First-principles data

Task: estimate the derived from r2SCAN and from diffusion Monte Carlo on cohesion (with LDA's fixed nodes) result for B46C13 (P1, No. 1).
Answer: DMC cohesive energy density 0.911 eV/Å³